- Rb2NaP in P63/mmc, +1.5% biaxial strain in the (0001) plane: DFT-HSE06 out-of-plane strain normal to (0001) -1.497 %
- MgSe5Sn4 in R-3m, (0001) in-plane biaxial strain of -1%: DFT-r2SCAN out-of-plane strain normal to (0001) 0.988 %
- AsBi3Se6 in R3m, (0001) in-plane biaxial strain of -1%: r²SCAN+D3(BJ) out-of-plane strain normal to (0001) 1.048 %